Calculated properties

1. CsLi(N3)2 (P4/m): r2SCAN cell volume (8 atoms) 153.0 Å³
2. ilmenite zinc metastannate: PBE unit-cell volume (hexagonal axes) 363.1 Å³, number of atoms in the cell 30
3. rhombohedral Ga3AlP2As2 (R3m): PBEsol cell volume (hexagonal axes) 514.0 Å³, number of formula units Z 3
4. tetradymite-type Sb2SeTe2: r2SCAN+D3(BJ) unit cell volume (hexagonal axes, 15 atoms) 463.3 Å³, volume per atom 30.89 Å³
5. orthorhombic ordered Si0.5Sn0.5 (Fmmm): PBE unit cell volume 467.9 Å³, number of atoms in the cell 16
6. cubic ordered InSb0.25P0.75 (P-43m): GFN1-xTB (tight binding) unit cell volume 225.8 Å³, number of atoms in the cell 8
7. trigonal Sn3SeTe2 (P-3m1): r2SCAN cell volume V (Z = 1) 183.2 Å³, volume per atom 30.53 Å³
8. Ba3In2O4S2 (I4/mmm): HSE06 cell volume (Z = 2) 440.8 Å³
9. Y2SiO4(CO3) (P-1): r2SCAN unit cell volume 251.2 Å³, number of formula units Z 2
10. Ba2La2Rh7 (P-3m1): r2SCAN volume of the conventional unit cell (11 atoms) 243.2 Å³
11. orthorhombic Ca2LaSi4 (Immm): r2SCAN cell volume V (Z = 2) 317.7 Å³
12. tetragonal La3Fe2O7 (I4/mmm): MACE-MPA-0 (machine-learned potential) volume of the unit cell (24 atoms) 319.4 Å³
13. cubic TlAgTe (P213): r2SCAN volume of the conventional unit cell 375.5 Å³, number of formula units Z 4, volume per atom 31.29 Å³
14. orthorhombic TlWSbO6 (Ima2): r2SCAN unit cell volume 547.9 Å³, number of atoms in the cell 36
15. tetragonal UMn2Sn2 (I4/mmm): PBEsol (remark: not the ground state) volume of the conventional unit cell 196.1 Å³, number of formula units Z 2
16. hexagonal Ta3GaC2 (P63/mmc): HSE06 cell volume (12 atoms) 156.8 Å³
17. B1 cadmium oxide: LDA volume of the unit cell 100.5 Å³, number of atoms in the cell 8
18. monoclinic ordered HgGeP1.5Sb0.5 (C2): HSEsol unit cell volume (16 atoms) 377.4 Å³, volume per atom 23.59 Å³
19. monoclinic CsAl3S5 (P21): PBE conventional cell volume (18 atoms) 462.1 Å³
20. rhombohedral Ca3Ni7SiGe (R3m): r2SCAN+rVV10 volume of the unit cell (hexagonal axes, Z = 3) 527.2 Å³, volume per atom 14.64 Å³
21. tetragonal calcium tungstate: PBEsol unit cell volume (Z = 4) 306.7 Å³
22. BaCaSe2 (R-3m): PBEsol unit cell volume (hexagonal axes, 12 atoms) 360.4 Å³
23. L12 ScIr3 (Pm-3m): r2SCAN unit-cell volume 60.16 Å³, number of atoms in the cell 4, volume per atom 15.04 Å³
24. tetragonal FePt4Ni3 (P4mm): PBEsol volume of the conventional unit cell (8 atoms) 104.1 Å³, volume per atom 13.01 Å³